Wadsley–Roth Nb9VO25, niobium vacancy (Vac(Nb)), 8g site at (0.12, 0.68, 0.99) / r2SCAN with HSE06 band edges (remark: By its imaginary polar vibration the perfect crystal would distort at 0 K, and these numbers are for the undistorted form) / zero-phonon line (ZPL) for hole capture at q = +1 1.76 eV / E_rel (h⁺ capture at q = +1) 1.06 eV / peak emission energy E_em for hole capture at charge +1 (if radiative) 0.69 eV / PL FWHM (300 K, hole capture, initial charge +1) 0.67 eV
tetragonal CaAg2O4 (space group I4_1/a, No. 88), native silver interstitial (Ag(i)) / r2SCAN with HSE06 band edges (remark: further charges may be stable) / zero-phonon line (ZPL) for hole capture at q = +1 1.30 eV / E_rel (h⁺ capture at q = +1) 0.27 eV / mean energy of the phonons coupled to hole capture by a centre of charge +1 43 meV / lower limit on the Huang–Rhys factor for hole capture by a center of charge +1 6.3 / crossing-point barrier for nonradiative multiphonon hole capture by the center in charge state +1 0.98 eV / peak emission energy E_em for hole capture at charge +1 (if radiative) 1.03 eV
double perovskite Sr2InTaO6, lanthanum dopant on a strontium site (La(Sr)) / r2SCAN with HSE06 band edges / zero-phonon line (ZPL) for hole capture at q = 0 4.98 eV / E_rel (h⁺ capture at q = 0) 1.05 eV / mean energy of the phonons coupled to hole capture by a centre of charge 0 69 meV / lower limit on the Huang–Rhys factor for hole capture by a center of charge 0 15.1 / crossing-point barrier for nonradiative multiphonon hole capture by the center in charge state 0 3.69 eV / peak emission energy E_em for hole capture at charge 0 (if radiative) 3.93 eV
SrGaAlS4 (space group P4/nbm), Ga on Sr's site / r2SCAN with HSE06 band edges (remark: further charges may be stable) / zero-phonon line (ZPL) for electron capture at q = +1 2.29 eV / Franck–Condon relaxation energy on electron trapping by the +1 charge state 0.91 eV / mean phonon energy ħω for electron capture at q = +1 31 meV / lower bound on the Huang–Rhys factor S for electron capture in charge state +1 29.1 / classical energy barrier to non-radiative electron capture by the defect in charge state +1 0.53 eV / emission peak energy for radiative electron capture in charge state +1 1.38 eV
orthorhombic NaCuTiS3 (space group Pnma, No. 62), manganese dopant on a copper site (Mn(Cu)) / r2SCAN with HSE06 band edges (remark: further charges may be stable) / zero-phonon line (ZPL) for hole capture at q = 0 0.73 eV / E_rel (h⁺ capture at q = 0) 0.34 eV / mean energy of the phonons coupled to hole capture by a centre of charge 0 31 meV / lower limit on the Huang–Rhys factor for hole capture by a center of charge 0 11.0 / crossing-point barrier for nonradiative multiphonon hole capture by the center in charge state 0 0.12 eV / peak emission energy E_em for hole capture at charge 0 (if radiative) 0.40 eV
Bi2GeO5 (space group Cmc21), Bi on Ge's site / r2SCAN with HSE06 band edges / zero-phonon line (ZPL) for electron capture at q = 0 2.51 eV / Franck–Condon relaxation energy on electron trapping by the 0 charge state 1.17 eV / mean phonon energy ħω for electron capture at q = 0 42 meV / classical energy barrier to non-radiative electron capture by the defect in charge state 0 0.38 eV / emission peak energy for radiative electron capture in charge state 0 1.33 eV / spectral width of the emission at T = 300 K (e⁻ capture, initial q = 0) 0.64 eV
monoclinic boron carbide (space group Cm, No. 8), boron vacancy (V(B)), Wyckoff site 2a, x = 0.69, y = 0, z = 0.81 / r2SCAN with HSE06 band edges (remark: further charges may be stable) / zero-phonon line (ZPL) for electron capture at q = 0 2.45 eV / Franck–Condon relaxation energy on electron trapping by the 0 charge state 0.51 eV / mean phonon energy ħω for electron capture at q = 0 47 meV / lower bound on the Huang–Rhys factor S for electron capture in charge state 0 10.9 / classical energy barrier to non-radiative electron capture by the defect in charge state 0 1.86 eV / emission peak energy for radiative electron capture in charge state 0 1.95 eV
perovskite SrHfS3 (space group Pnma), interstitial S / r2SCAN with HSE06 band edges (remark: further charges may be stable) / zero-phonon line (ZPL) for electron capture at q = +2 1.50 eV / Franck–Condon relaxation energy on electron trapping by the +2 charge state 1.54 eV
monoclinic Ag2Ti4O9 (space group C2/m, No. 12), titanium on the silver site (Ti(Ag)), Wyckoff site 4i, x = 0.02, y = 0, z = 0.38 / r2SCAN with HSE06 band edges (remark: further charges may be stable) / zero-phonon line (ZPL) for hole capture at q = +2 1.67 eV / E_rel (h⁺ capture at q = +2) 0.81 eV / mean energy of the phonons coupled to hole capture by a centre of charge +2 70 meV / lower limit on the Huang–Rhys factor for hole capture by a center of charge +2 11.7 / crossing-point barrier for nonradiative multiphonon hole capture by the center in charge state +2 0.22 eV / peak emission energy E_em for hole capture at charge +2 (if radiative) 0.86 eV
monoclinic Sr3W2O9 (space group C2/c, No. 15), oxygen vacancy (V(O)), 8f (0.16, 0.01, 0.41) / r2SCAN with HSE06 band edges (remark: further charges may be stable) / zero-phonon line (ZPL) for hole capture at q = +1 3.42 eV / E_rel (h⁺ capture at q = +1) 1.14 eV / mean energy of the phonons coupled to hole capture by a centre of charge +1 71 meV / lower limit on the Huang–Rhys factor for hole capture by a center of charge +1 16.1 / crossing-point barrier for nonradiative multiphonon hole capture by the center in charge state +1 1.13 eV / peak emission energy E_em for hole capture at charge +1 (if radiative) 2.28 eV
C6H5K2NaO7 (space group P-1), Cl on O's site, site 2i at 0.41 0.09 0.2 / r2SCAN+rVV10 with HSE06 band edges / zero-phonon line (ZPL) for electron capture at q = +1 3.26 eV / classical energy barrier to non-radiative electron capture by the defect in charge state +1 0.11 eV
Li2GeF6 (space group P42/mnm), interstitial F / r2SCAN with HSE06 band edges / zero-phonon line (ZPL) for electron capture at q = 0 5.44 eV / Franck–Condon relaxation energy on electron trapping by the 0 charge state 3.01 eV / mean phonon energy ħω for electron capture at q = 0 61 meV / lower bound on the Huang–Rhys factor S for electron capture in charge state 0 49.3 / classical energy barrier to non-radiative electron capture by the defect in charge state 0 0.49 eV / emission peak energy for radiative electron capture in charge state 0 2.43 eV